Simulation summary

tetragonal Ba2Pt3AgIn4 (space group P-4m2) | r²SCAN | Fermi-level DOS including spin-orbit effects: 0.54 per eV per atom
triclinic Na4NiTeO6 (space group P-1) | r2SCAN+U | mean Ni spin magnetic moment including the spin polarization it induces: 2 Bohr magnetons
rhombohedral SrIrF6 (space group R-3) | r²SCAN | formation energy per atom: -2.65 eV per atom
rhombohedral TiP2Se6 (space group R3), absolute temperature 300 K | r2SCAN+rVV10 | median vg of heat-carrying phonons along the κ_max direction: 1.7 km s⁻¹ | median heat-carrier lifetime in the most thermally conductive direction: 21 ps
tetragonal SrSc4Zn5 (space group P4/mmm) | r²SCAN (remark: metallic, and in good metals electrons carry most of the heat) | K/μ: 1.60 | speed of longitudinal sound waves: 4.99 km s⁻¹ | transverse sound velocity: 2.91 km s⁻¹ | average sound speed v_avg: 3.23 km s⁻¹ | characteristic Debye temperature Θ: 354 K | κ_min: 0.81 W/(m·K)
La2RhZn (space group P21/m) | r²SCAN | imaginary part of the interband dielectric function at 0.5 eV: 90 | imaginary part of the interband dielectric function at 0.75 eV: 58 | imaginary part of the interband dielectric function at 1 eV: 43 | imaginary part of the interband dielectric function at 1.25 eV: 30 | imaginary part of the interband dielectric function at 1.5 eV: 20 | imaginary part of the interband dielectric function at 2 eV: 15
hexagonal KSnAs (space group P63mc) | r2SCAN+rVV10 | electric field gradient Vzz at As: -7.85 ×10²¹ V/m² | arsenic electric field gradient (EFG) asymmetry parameter: 0.00 | As quadrupolar coupling constant CQ (absolute value): 59.1 MHz | highest As NQR frequency: 29.5 MHz
monoclinic Cu2HgSiTeS3 (space group Cm) | r²SCAN | elastic tensor component C46: -1.7 GPa
C19H15NO4 (space group P-1) | r2SCAN+rVV10 | distance to the convex hull: 194 meV atom⁻¹ | energy of cohesion: 5.28 eV per atom | volumetric mass density: 1.53 g/cc
P63/mcm Ta5N6(0001) covered by P63/mmc Mg(0001) | r2SCAN+rVV10 | W_sep: 2.06 J/m2 | minimum atom–atom distance between film and substrate: 2.30 Å | contact potential difference: -0.163 eV
monoclinic MoTe2 (space group P21/m), Ca in dilute solid solution | r2SCAN+rVV10 (remark: it replaces Mo; with a chemical potential of -0.87 eV for the replaced atom) | solution energy referenced to the solute's elemental chemical potential: -0.94 eV
hexagonal SrNiO3 (space group P63/mmc) | r²SCAN | electron effective mass: 1.37 m_e